DFT results

r²SCAN predicts that NaMgPtH6 in F-43m has a volume of the conventional unit cell (36 atoms) of 316.4 Å³. PBE+D3(BJ) gives VHfS4 in P2/m a unit cell volume (Z = 1) of 113.2 Å³ and a volume per atom of 18.86 Å³. r2SCAN+rVV10 gives RhAsSe in P213 a volume of the conventional unit cell (Z = 4) of 210.5 Å³. r²SCAN gives La3ScO6 in R-3, rhombohedral a conventional cell volume (hexagonal axes) of 991.2 Å³, a number of formula units Z of 6 and a volume per atom of 16.52 Å³. GGA-PBEsol gives Nb2Cr in I4/mcm, tetragonal a unit cell volume of 192.1 Å³ and a number of formula units Z of 4. GGA-PBE gives Ge4Si5C5 in Cm, monoclinic a cell volume of 388.7 Å³ and a number of formula units Z of 2. SevenNet-l3i5 (machine-learned potential) predicts that RhCo2 in P4/nmm, tetragonal has a unit cell volume of 71.13 Å³ and a number of formula units Z of 2. LDA predicts that CdZn5Se2Te4 in P3m1, trigonal has a volume of the conventional unit cell of 317.3 Å³ and a number of atoms in the cell of 12. revPBE predicts that fangite (Tl3AsS4) (remark: it relaxed far from the starting structure) has a unit cell volume (Z = 4) of 1136 Å³. r²SCAN gives YCoGa in Pnma, orthorhombic a unit-cell volume of 218.3 Å³, a number of atoms in the cell of 12 and a volume per atom of 18.19 Å³. r²SCAN gives GeC in Imm2 a unit-cell volume of 145.9 Å³ and a number of atoms in the cell of 12. r2SCAN+D4 gives Nb2PS10 in P2_12_12, orthorhombic a unit cell volume of 1313 Å³ and a number of atoms in the cell of 52. GGA-PBEsol predicts that NbSn in Pm-3m has a cell volume V (2 atoms) of 38.21 Å³. PBE+D3(BJ) gives ilmenite-type zinc metastannate a volume of the conventional unit cell (hexagonal axes, 30 atoms) of 353.5 Å³. r²SCAN predicts that Ni3Au3Sn2 in R-3m, rhombohedral has a volume of the unit cell (hexagonal axes, Z = 3) of 389.3 Å³ and a volume per atom of 16.22 Å³. LDA gives Hf2WTiO8 in Cmmm, orthorhombic a unit-cell volume (24 atoms) of 273.9 Å³. HSEsol gives Rb2AgTaS4 in I-4, tetragonal a unit cell volume (16 atoms) of 467.4 Å³. PET-MAD-S 1.6 (machine-learned potential) gives PbS2 in I4/mcm a volume of the unit cell of 287.7 Å³, a number of atoms in the cell of 12 and a volume per atom of 23.97 Å³. HSE gives Gd3As2Bi in P-3m1 a volume of the conventional unit cell of 165.6 Å³, a number of formula units Z of 1 and a volume per atom of 27.60 Å³. AM05 gives epsilon-tantalum nitride in P-62m, hexagonal a unit cell volume (Z = 3) of 67.13 Å³. rev-vdW-DF2 predicts that NbCdI4 in C2/m, monoclinic (remark: doubtful: the cells may be in different spin or electronic states, so their differences needn't come from the stated change) has a cell volume (Z = 2) of 404.6 Å³. r²SCAN gives MnFe6Ge6 in P6/mmm, hexagonal (remark: doubtful) a conventional cell volume of 176.6 Å³ and a number of atoms in the cell of 13. r2SCAN+U gives K2BaPu3O12 in P-1 a unit-cell volume (18 atoms) of 314.6 Å³. GGA-PBE predicts that cobalt in Fm-3m, cubic has a unit cell volume (4 atoms) of 43.50 Å³.